Within r²SCAN+U shifted to the HSE06 gap, Na3Sc3MoO8 (C2/m) is found to have a refractive index approximately perpendicular to (001) at a wavelength of 589 nm of 1.88, a refractive index at 589 nm for light polarized at 7° to a of 2.07 and a refractive index along the b axis at 589 nm of 2.10. Within r²SCAN shifted to the HSE06 gap, TiAs2O7 (P21/c, no. 14) is found to have a refractive index along the b axis at 589 nm of 1.88, a refractive index approximately perpendicular to (001) at a wavelength of 589 nm of 1.89 and a refractive index at 589 nm for light polarized at 6° to a of 1.93. C5H7AgO2 (P21/c, no. 14) was studied in r²SCAN+rVV10 shifted to the HSE06 gap, where its refractive index at 589 nm for light polarized at 8° to a equals 1.74, its refractive index along the b axis at 589 nm equals 1.85 and its refractive index approximately perpendicular to (001) at a wavelength of 589 nm equals 1.94. PS (P21/c, no. 14) was studied in r²SCAN+rVV10 shifted to the HSE06 gap, where its n(589 nm) for E ⊥ bc equals 2.42, its refractive index n in the crystallographic c direction at λ = 589 nm equals 2.48 and its refractive index along the b axis at 589 nm equals 2.77. TlPmGeBr6 (P312, no. 149) was studied in r²SCAN+rVV10 shifted to the HSE06 gap, where its ordinary-ray index of refraction at a wavelength of 589 nm equals 2.18 and its refractive index n in the crystallographic c direction at λ = 589 nm equals 2.14. Within r²SCAN+rVV10 shifted to the HSE06 gap, Li2CaCeBr8 (P-1, no. 2) is found to have a principal refractive index at 589 nm (50° from b) of 1.96, a refractive index at 589 nm at 29° to the c axis of 2.06 and a refractive index at 589 nm for light polarized at 31° to a of 2.11. Within r²SCAN+rVV10 shifted to the HSE06 gap, C12H12N2O7 (P21212, no. 18) is found to have a refractive index for 589 nm light polarised parallel to the a-axis of 1.91, a refractive index along the b axis at 589 nm of 1.90 and a refractive index n in the crystallographic c direction at λ = 589 nm of 1.55. Within r²SCAN shifted to the HSE06 gap + spin-orbit coupling, CsTlMgBr4 (P21/m, no. 11) is found to have a refractive index along the b axis at 589 nm of 1.87, a refractive index at 589 nm nearly parallel to a* of 1.92 and a refractive index at 589 nm at 8° to the c axis of 1.94. K2Ni2Mo3O12 (P21/c) was studied in r²SCAN+U shifted to the HSE06 gap, where its refractive index at 589 nm for light polarized at 31° to a equals 1.96, its refractive index along the b axis at 589 nm equals 1.96 and its refractive index at 589 nm at 49° to the c axis equals 1.99. Within r²SCAN+rVV10 shifted to the HSE06 gap, SrMgCdCl6 (P-31c, no. 163) is found to have an ordinary-ray index of refraction at a wavelength of 589 nm of 1.75 and a refractive index n in the crystallographic c direction at λ = 589 nm of 1.74. Ca7H12At2 (P-6, no. 174) was studied in r²SCAN shifted to the HSE06 gap, where its ordinary-ray index of refraction at a wavelength of 589 nm equals 2.23 and its refractive index n in the crystallographic c direction at λ = 589 nm equals 2.19. Cs3HoEr2S6 (C2/m) was studied in r²SCAN+rVV10 shifted to the HSE06 gap, where its refractive index at 589 nm normal to the ab plane equals 2.23, its refractive index for 589 nm light polarised parallel to the a-axis equals 2.30 and its refractive index along the b axis at 589 nm equals 2.30. alpha-Fe2SiO4 was studied in r²SCAN+U shifted to the HSE06 gap, where its refractive index for 589 nm light polarised parallel to the a-axis equals 1.84, its refractive index along the b axis at 589 nm equals 1.87 and its refractive index n in the crystallographic c direction at λ = 589 nm equals 1.87. When it is measured, the refractive index is 1.86 (fayalite, at 589 nm, single listed value) and the refractive index is 1.86 (fayalite, at 589 nm, single value). Within r²SCAN shifted to the HSE06 gap + spin-orbit coupling, RbKCdPb (Ama2, no. 40) is found to have a refractive index for 589 nm light polarised parallel to the a-axis of 3.39, a refractive index along the b axis at 589 nm of 3.62 and a refractive index n in the crystallographic c direction at λ = 589 nm of 2.23. TlBi2Cl7 (P-1, no. 2) was studied in r²SCAN shifted to the HSE06 gap + spin-orbit coupling, where its refractive index at 589 nm nearly parallel to a* equals 2.26, its principal refractive index at 589 nm (5° from b) equals 2.29 and its refractive index approximately perpendicular to (001) at a wavelength of 589 nm equals 2.30. BiGa2SbO8 (Cmmm, no. 65) was studied in r²SCAN shifted to the HSE06 gap, where its refractive index for 589 nm light polarised parallel to the a-axis equals 2.37, its refractive index along the b axis at 589 nm equals 2.20 and its refractive index n in the crystallographic c direction at λ = 589 nm equals 2.21. Within r²SCAN shifted to the HSE06 gap, SrLa2SnN4 (Cmcm, no. 63) is found to have a refractive index for 589 nm light polarised parallel to the a-axis of 2.92, a refractive index along the b axis at 589 nm of 2.85 and a refractive index n in the crystallographic c direction at λ = 589 nm of 2.79. Within r²SCAN+rVV10 shifted to the HSE06 gap, K2PdI2Br2 (Pmm2, no. 25) is found to have a refractive index for 589 nm light polarised parallel to the a-axis of 1.74, a refractive index along the b axis at 589 nm of 2.23 and a refractive index n in the crystallographic c direction at λ = 589 nm of 2.19. Within r²SCAN+U shifted to the HSE06 gap, RbCoAsO4 (R-3, no. 148) is found to have an ordinary-ray index of refraction at a wavelength of 589 nm of 1.75 and a refractive index n in the crystallographic c direction at λ = 589 nm of 1.73. Within r²SCAN shifted to the HSE06 gap, Cu3(PO4)F3 (R3) is found to have an ordinary-ray index of refraction at a wavelength of 589 nm of 1.67 and a refractive index n in the crystallographic c direction at λ = 589 nm of 1.73. Sr2RhH7 (C2/c, no. 15) was studied in r²SCAN shifted to the HSE06 gap, where its refractive index along the b axis at 589 nm equals 2.08, its refractive index at 589 nm for light polarized at 50° to a equals 2.09 and its refractive index at 589 nm at 26° to the c axis equals 2.10. NiGeSe3 (C2/m) was studied in r²SCAN+rVV10 shifted to the HSE06 gap, where its refractive index at 589 nm at 38° to the c axis equals 3.69, its refractive index along the b axis at 589 nm equals 3.86 and its refractive index at 589 nm for light polarized at 23° to a equals 4.28. Within r²SCAN+U shifted to the HSE06 gap, CsCdUBr6 (P312, no. 149) is found to have an ordinary-ray index of refraction at a wavelength of 589 nm of 1.85 and a refractive index n in the crystallographic c direction at λ = 589 nm of 1.78. Within r²SCAN shifted to the HSE06 gap, AgZn2WO6 (P21/c) is found to have a refractive index at 589 nm for light polarized at 20° to a of 1.85, a refractive index along the b axis at 589 nm of 2.72 and a refractive index at 589 nm at 49° to the c axis of 2.82. Within r²SCAN+rVV10 shifted to the HSE06 gap, NaPb2NpTe4 (P2/m, no. 10) is found to have a refractive index at 589 nm at 54° to the c axis of 4.08, a refractive index at 589 nm for light polarized at 35° to a of 4.43 and a refractive index along the b axis at 589 nm of 4.58. C12H10Cl2N2O6 (P-1, no. 2) was studied in r²SCAN+rVV10 shifted to the HSE06 gap, where its refractive index at 589 nm at 27° to the c axis equals 1.55, its principal refractive index at 589 nm (16° from b) equals 1.93 and its refractive index at 589 nm for light polarized at 29° to a equals 2.03. Within r²SCAN shifted to the HSE06 gap, Li3Ca2PaSe6 (C2/m) is found to have a refractive index at 589 nm normal to the ab plane of 2.50, a refractive index along the b axis at 589 nm of 2.53 and a refractive index for 589 nm light polarised parallel to the a-axis of 2.53. Within r²SCAN+rVV10 shifted to the HSE06 gap, Ba3Al2S6 (C2/c, no. 15) is found to have a refractive index at 589 nm at 12° to the c axis of 2.17, a refractive index along the b axis at 589 nm of 2.20 and a refractive index at 589 nm for light polarized at 10° to a of 2.23. Ag2Cr3TaS8 (P1) was studied in r²SCAN shifted to the HSE06 gap, where its refractive index at 589 nm normal to the ab plane equals 3.10, its principal refractive index at 589 nm (12° from b) equals 3.67 and its refractive index at 589 nm for light polarized at 12° to a equals 3.73. Li2MgTiO4 (I-4m2, no. 119) was studied in r²SCAN shifted to the HSE06 gap, where its ordinary-ray index of refraction at a wavelength of 589 nm equals 2.04 and its refractive index n in the crystallographic c direction at λ = 589 nm equals 2.16. Within r²SCAN+rVV10 shifted to the HSE06 gap, Rb2LiPS4 (Fddd, no. 70) is found to have a refractive index for 589 nm light polarised parallel to the a-axis of 1.98, a refractive index along the b axis at 589 nm of 1.96 and a refractive index n in the crystallographic c direction at λ = 589 nm of 1.95. Ba2Fe2P2N (C2/m, no. 12) was studied in r²SCAN shifted to the HSE06 gap, where its refractive index at 589 nm at 17° to the c axis equals 2.98, its refractive index along the b axis at 589 nm equals 4.22 and its refractive index at 589 nm for light polarized at 15° to a equals 4.11.